ordered ScTe0.5Se0.5 in R-3m, #166 | r2SCAN | shear modulus: 37 GPa | Young's modulus: 95 GPa